Computed values

Calculations on K4Np3PuS8 (space group R-3m, rhombohedral) with r2SCAN+rVV10 yield a cell volume V (hexagonal axes) of 1294 Å³, a number of atoms in the cell of 48 and a volume per atom of 26.96 Å³. With r²SCAN, we obtain for MgB2GeN4 (space group I-42m) a cell volume V of 135.4 Å³ and a number of atoms in the cell of 16.